Formula, Symmetry, Method, Result
Mg3SeTe2, P63mc, GGA-PBE, cell volume (12 atoms) 381.6 Å³; volume per atom 31.80 Å³
RuSn2, I4/mcm, GGA-PBEsol, cell volume 230.7 Å³; number of atoms in the cell 12
CrRh6Ag, P4/mmm, GGA-PBEsol, cell volume (8 atoms) 108.7 Å³; volume per atom 13.58 Å³
BaCaHf2O6, "Amm2, orthorhombic", r²SCAN, cell volume 280.5 Å³; number of formula units Z 2; volume per atom 14.02 Å³